| Crystal | Space group | Functional | Log moment slope with log volume | Hydrostatic bulk modulus [GPa] |
|---|---|---|---|---|
| VRhIrGa | I-4m2 | r2SCAN meta-GGA | 3.61 | 246 |
| Eu4LiB3N6 | Im-3m | r2SCAN meta-GGA | 0.01 | 82.1 |